* intermetallic TaSn$_{2}$(001) (space group Fddd, #70), terminated by 2 Sn, with Sn beneath: r²SCAN vacuum work function 4.81 eV
* SnCd$_{3}$Cu$_{9}$Sb$_{3}$Se$_{12}$S (space group R3, #146), temperature: 300: Boltzmann equation in r2SCAN average frequency-normalised phonon broadening at 300 K at the r2SCAN level 8.5 %
* Ag$_{2}$CrO$_{6}$P (space group C2/m, #12): r2SCAN+U V/N 12.2 Å³ per atom
* LiMn(PO4)2 (space group P-1): r2SCAN+U effective electron mass at 25° to the [111] direction 1.2 m₀, electron effective mass at 21° from the b axis 44 m₀
* NbNiAs (space group P-62m): GGA-PBEsol (remark: without LO-TO splitting) ω$_{max}$(Γ) 294 cm^-1
* Al2S3 (space group Cc): DD-RSH-CAM computed bandgap 4.79 eV [experimental value: Al2S3 (wurtzite): band gap = 4.1 eV (298 K)]
* intermetallic Y$_{2}$Ir$_{5}$InGa$_{2}$ (space group P4/mbm, #127): r²SCAN V$_{zz}$(Ga) -4.41 ×10²¹ V/m², asymmetry parameter η of the Ga EFG tensor 0.25, Ga quadrupolar coupling magnitude 18.3 MHz, highest ν$_{NQR}$(Ga) 9.22 MHz
* LaAc$_{2}$ThP$_{4}$ (lanthanum actinium thorium phosphide) (space group P2/m, #10): r2SCAN+rVV10 density of electronic states at ε$_{F}$ 0.24 per eV per atom
* Al$_{4}$P$_{3}$As (space group Amm2, #38): GGA-PBEsol formation enthalpy -0.54 eV/atom
* Ba6Mg7F26 (space group Immm): r²SCAN energy above hull (E$_{hull}$) 1 meV per atom, E$_{coh}$ 5.21 eV/atom, ρ 4.64 g cm⁻³
* Mn$_{3}$GeBr$_{8}$ (space group R$\bar{3}$m, #166): r2SCAN+U+rVV10 formation enthalpy -1.08 eV/atom
* intermetallic ScNbPd$_{2}$Sn$_{2}$ (space group Pmn2$_{1}$, #31), 300 K: r²SCAN κ$_{L}$ 10 W m⁻¹ K⁻¹, lattice thermal conductivity without isotope scattering 11 W m⁻¹ K⁻¹, lattice thermal conductivity κ$_{L}$ for 100 nm grains 5.3 W m⁻¹ K⁻¹, lattice component of thermal diffusivity 5.5 mm²/s, volumetric heat capacity at constant volume 1.90 MJ/(m³ K), C$_{v}$-weighted anharmonic phonon linewidth as % of frequency 0.53